DFT (r2SCAN) gives Al4P2AsSb (P3m1) a cell volume V of 185.3 Å³ and a number of atoms in the cell of 8.

PET-OMat-S (machine-learned potential) gives AlGa (No. 166) a unit-cell volume (hexagonal axes) of 105.3 Å³, a number of atoms in the cell of 6 and a volume per atom of 17.55 Å³.

HSEsol gives LuNi2B2C (I4/mmm) a unit cell volume of 121.8 Å³ and a number of formula units Z of 2.

hybrid DFT (HSE06) predicts that Rh (rhodium metal) (No. 194) has a unit cell volume (4 atoms) of 54.03 Å³.

DFT (r2SCAN) predicts that MgIn2Te4 (magnesium indium telluride) (No. 111) has a volume of the conventional unit cell (7 atoms) of 252.5 Å³ and a volume per atom of 36.07 Å³.

DFT (r2SCAN) predicts that As3HfLa3Sb2 (No. 193) has a unit cell volume of 477.4 Å³ and a number of atoms in the cell of 18.

DFT (r2SCAN) gives Mo3Ru (No. 223) a cell volume of 121.8 Å³ and a number of formula units Z of 2.

DFT (r2SCAN) gives LiO6SbTe (No. 163) a volume of the unit cell (18 atoms) of 219.1 Å³ and a volume per atom of 12.17 Å³.

DFT (r2SCAN) gives Hf3O12Tb4 (No. 2) a unit cell volume (Z = 2) of 500.1 Å³.

DFT (r2SCAN) gives LiNaNb2Se6 (No. 38) a unit cell volume of 688.1 Å³ and a number of formula units Z of 2.

DFT (r2SCAN) gives As2Ca2Pt (No. 12) a unit-cell volume (Z = 4) of 450.2 Å³ and a volume per atom of 22.51 Å³.

HSE06+D3 gives SSe3 (No. 1) a volume of the conventional unit cell (Z = 1) of 123.4 Å³.